Sr2PaScAs4 (P2/m) | r²SCAN+rVV10 | energy above the ground-state hull 32 meV atom⁻¹ | cohesive energy (E_coh) 4.84 eV per atom | crystal density 5.91 g/cc | SOC-corrected formation energy -1.452 eV per atom
Na2Au2P2S6 (C2) | DFT (r2SCAN) | energy above the ground-state hull 4 meV atom⁻¹ | cohesive energy (E_coh) 3.39 eV per atom | crystal density 4.23 g/cc | SOC-corrected formation energy -0.589 eV per atom
NaAcMo2O8 (I-4) | DFT (r2SCAN) | energy above the ground-state hull 0.0 meV atom⁻¹ | cohesive energy (E_coh) 5.86 eV per atom | crystal density 5.41 g/cc | SOC-corrected formation energy -2.640 eV per atom
Sr2BiAuO6 (C2/m) | DFT (r2SCAN) | energy above the ground-state hull 38 meV atom⁻¹ | cohesive energy (E_coh) 4.37 eV per atom | crystal density 7.43 g/cc | SOC-corrected formation energy -1.705 eV per atom
Na4CuO3 (Cc) | DFT (r2SCAN) | energy above the ground-state hull 37 meV atom⁻¹ | cohesive energy (E_coh) 3.34 eV per atom | crystal density 2.94 g/cc
Mg(HSeO3)2 (P21/c) | DFT (r2SCAN) | energy above the ground-state hull 0.0 meV atom⁻¹ | cohesive energy (E_coh) 3.91 eV per atom | crystal density 3.51 g/cc
Nb2VO6 (P42/mnm) | DFT (r2SCAN) | energy above the ground-state hull 0.0 meV atom⁻¹ | cohesive energy (E_coh) 6.67 eV per atom | crystal density 5.37 g/cc
K2MoF6 (P-3m1) | r²SCAN+U | energy above the ground-state hull 0.0 meV atom⁻¹ | crystal density 3.53 g/cc
C9H3Cl4NO2 (P212121) | r²SCAN+rVV10 | energy above the ground-state hull 280 meV atom⁻¹ | cohesive energy (E_coh) 5.02 eV per atom | crystal density 1.87 g/cc
chalcopyrite AgAlS2 | DFT (r2SCAN) | energy above the ground-state hull 0.0 meV atom⁻¹ | cohesive energy (E_coh) 4.01 eV per atom | crystal density 3.89 g/cc; vs experiment: density = 3.94 g/cm³ (chalcopyrite)
KPu2Cl7 (Cmmm) | r²SCAN+U | energy above the ground-state hull 58 meV atom⁻¹ | crystal density 3.91 g/cc
monoclinic AlNbO4 | DFT (r2SCAN) | energy above the ground-state hull 0.0 meV atom⁻¹ | cohesive energy (E_coh) 6.66 eV per atom | crystal density 4.33 g/cc